compound, symmetry, theory, result
NbCr2C2N, Amm2, DFT (PBEsol), cell volume (12 atoms) 108.1 Å³; volume per atom 9.010 Å³
barium zirconium titanium oxide (Ba2ZrTiO6), Fm-3m, optB88-vdW, volume of the conventional unit cell 557.4 Å³; number of atoms in the cell 40
HfSiGe2, P-4m2, PET-OMat-S (machine-learned potential), cell volume (4 atoms) 100.2 Å³
Nb4N5, I4/m, DFT (r2SCAN), unit-cell volume 202.5 Å³; number of atoms in the cell 18
SnGeN2, P63/mmc, OFR2, volume of the conventional unit cell 109.0 Å³; number of formula units Z 2; volume per atom 13.63 Å³
lead tin chloride (Pb2SnCl6), P-62m, r²SCAN+rVV10, cell volume 221.5 Å³; number of formula units Z 1
francium sodium molybdenum bromide (Fr2NaMoBr6), Fm-3m, r²SCAN+U+rVV10, cell volume 1330 Å³; number of atoms in the cell 40
Si7C, P-43m, PET-MAD-S 1.6 (machine-learned potential), unit-cell volume 137.8 Å³; number of formula units Z 1; volume per atom 17.22 Å³
AlB4N3As2, R3m, PET-MAD-S 1.6 (machine-learned potential), "unit cell volume (hexagonal axes, Z = 3) 299.7 Å³; volume per atom 9.989 Å³"
LuSi (lutetium monosilicide), Cmcm, SCAN, unit cell volume (8 atoms) 156.2 Å³
strontium lead hydride (SrPbH4), P-6m2, PET-OMat-S (machine-learned potential), cell volume (6 atoms) 79.47 Å³; volume per atom 13.25 Å³
KFeO2 (potassium ferrite), Pbca, DFT (PBEsol), cell volume 969.6 Å³; number of formula units Z 16